Calculated properties

When PtBe7Sn8As16 in I-4 is calculated with DFT-r2SCAN, the unit cell volume (64 atoms) is 1446 Å³.
We ran r2SCAN+rVV10 on GaNaBr3 in P21/m and found that its unit-cell volume is 601.8 Å³ and its number of formula units Z is 4.
We ran PET-OMAD-S (machine-learned potential) on SnAu2 in P63/mmc and found that its cell volume V is 117.6 Å³, its number of formula units Z is 2 and its volume per atom is 19.59 Å³.
When WCaPb2O6 in I4/m is calculated with r2SCAN+rVV10, the unit cell volume (20 atoms) is 278.1 Å³ and the volume per atom is 13.90 Å³.
We ran N12 on PdSrGe3 in I4mm and found that its cell volume is 200.2 Å³ and its number of atoms in the cell is 10.
When RbAgOsBr6 in C2 is calculated with r2SCAN+rVV10, the volume of the unit cell is 1207 Å³ and the number of formula units Z is 4.
We ran EAM (force field) on Cu5Ag2 in I4/mmm and found that its unit-cell volume is 186.6 Å³, its number of formula units Z is 2 and its volume per atom is 13.33 Å³.
When C6H10Cl2CuN14 in P21/c is calculated with r2SCAN+rVV10, the volume of the unit cell (Z = 2) is 706.2 Å³.
When Mo2WGe6 in Fmmm is calculated with DFT-r2SCAN, the unit-cell volume is 541.9 Å³ and the number of atoms in the cell is 36.
When SiC in P-6m2 is calculated with DFT-PBEsol, the unit cell volume is 17.86 Å³, the number of atoms in the cell is 2 and the volume per atom is 8.929 Å³.
We ran DFT-r2SCAN on In3PdNb12 in Pmmm and found that its conventional cell volume is 293.3 Å³, its number of formula units Z is 1 and its volume per atom is 18.33 Å³.
When ZnAg2GeS4 in I-42m is calculated with PET-MAD-S 1.6 (machine-learned potential), the volume of the unit cell is 343.2 Å³ and the number of atoms in the cell is 16.
We ran DFT-PBEsol on NbVC in P3m1 and found that its volume of the unit cell is 36.97 Å³, its number of formula units Z is 1 and its volume per atom is 12.32 Å³.
When Sn2SrSe3 in P-3m1 is calculated with SevenNet-0 (machine-learned potential), the unit-cell volume is 175.2 Å³ and the number of atoms in the cell is 6.
When BaGe2O2N2 in Pbcn is calculated with DFT-r2SCAN, the cell volume (28 atoms) is 410.5 Å³.
We ran r2SCAN+rVV10 on TlInO2 in R-3m and found that its volume of the conventional unit cell (hexagonal axes) is 182.8 Å³, its number of atoms in the cell is 12 and its volume per atom is 15.23 Å³.